Simulation summary

Zn5GaSn (P4/mmm, #123) | DFT (PBEsol) | cell volume V: 123.0 Å³ | number of formula units Z: 1
Ti5PtB8 (Pmmm) | r2SCAN meta-GGA | volume of the conventional unit cell: 133.3 Å³ | number of atoms in the cell: 14
In3Al3N4Sb2 (P3m1, #156) | rev-vdW-DF2 | cell volume V: 208.7 Å³ | number of formula units Z: 1 | volume per atom: 17.39 Å³
KInCl3 (R-3, #148) | r2SCAN meta-GGA | cell volume (hexagonal axes): 935.8 Å³ | number of formula units Z: 6
Hf3CoPd2Ge3 (Amm2, #38) | r2SCAN meta-GGA | volume of the conventional unit cell: 291.4 Å³ | number of atoms in the cell: 18
MoNi (P-6m2) | r2SCAN meta-GGA | unit-cell volume (Z = 1): 26.40 Å³
WGe (P4/nmm, #129) | DFT (PBEsol) | unit cell volume: 60.20 Å³ | number of atoms in the cell: 4 | volume per atom: 15.05 Å³
Mg2FeH6 (Fm-3m) | WC | cell volume: 256.4 Å³ | number of atoms in the cell: 36
NaW3C2N2 (P63/mmc, #194) | r2SCAN meta-GGA | unit cell volume: 170.4 Å³ | number of atoms in the cell: 16
Zr6AlGaP (P-6, #174) | HSE06 hybrid DFT | conventional cell volume (9 atoms): 180.8 Å³
Mg6TeS5 (P31m, #157) | DFT (PBEsol) | volume of the conventional unit cell (12 atoms): 288.2 Å³
Cd3HgS2Se2 (R3m, #160) | PET-MAD-S 1.6 (machine-learned potential) | conventional cell volume (hexagonal axes): 654.6 Å³ | number of atoms in the cell: 24 | volume per atom: 27.27 Å³
Sc2ZrNi9 (R-3m) | r2SCAN meta-GGA | conventional cell volume (hexagonal axes, 36 atoms): 463.7 Å³
BaCuSe2 (P4/nmm, #129) | HSEsol | conventional cell volume (Z = 2): 197.0 Å³
Ac3Th5O14 (R-3m, #166) | r2SCAN meta-GGA | cell volume (hexagonal axes, Z = 3): 1126 Å³
Ca6MgCd3In2 (I4mm, #107) | DFT (PBEsol) | cell volume V: 658.1 Å³ | number of formula units Z: 2
AgInO2 (P4mm, #99) | PBE+D3(BJ) | unit-cell volume (Z = 1): 56.50 Å³ | volume per atom: 14.12 Å³
RuIrNi3Al5 (P4mm, #99) | DFT (PBEsol) | volume of the conventional unit cell: 124.0 Å³ | number of formula units Z: 1
Pd5Ge (R32) | SCAN+rVV10 | conventional cell volume (hexagonal axes): 261.8 Å³ | number of atoms in the cell: 18
AgBiSe3 (Cmcm, #63) | r2SCAN+rVV10 | cell volume V (Z = 4): 507.2 Å³
Co2FeAl (Fm-3m) | r2SCAN meta-GGA | conventional cell volume (Z = 4): 181.1 Å³
CdSc3O (Pm-3m, #221) | HSE06 hybrid DFT | unit-cell volume (Z = 1): 86.76 Å³ | volume per atom: 17.35 Å³
Pd6Te5S (R32, #155) | HSE06 hybrid DFT | unit cell volume (hexagonal axes): 738.8 Å³ | number of atoms in the cell: 36
CdGa3(CN2)N3 (P3m1, #156) | HSE06 hybrid DFT | unit-cell volume (Z = 1): 122.3 Å³ | volume per atom: 12.23 Å³
Ba2CuAsO (P21/m, #11) | HSE06 hybrid DFT | cell volume: 246.7 Å³ | number of atoms in the cell: 10
Lu2PtGa (Fm-3m, #225) | r2SCAN meta-GGA | unit cell volume: 326.7 Å³ | number of formula units Z: 4
NaLiSc2O4 (Pmma, #51) | r2SCAN meta-GGA | cell volume: 171.5 Å³ | number of formula units Z: 2
InAl2BN4 (Pm, #6) | PET-OMat-S (machine-learned potential) | conventional cell volume: 85.35 Å³ | number of formula units Z: 1
ZnO (I4cm, #108) | DFT (PBEsol) | conventional cell volume: 211.5 Å³ | number of formula units Z: 8
Ti2Rh2CoCuAl2 (P-4m2, #115) | DFT (PBEsol) | unit cell volume: 106.7 Å³ | number of formula units Z: 1
hexagonal LaH3O3 (P63/m) | HSE06 hybrid DFT | volume of the unit cell: 143.6 Å³ | number of formula units Z: 2
BaPdO2 (P4/mmm, #123) | SevenNet-l3i5 (machine-learned potential) | unit cell volume (Z = 1): 66.72 Å³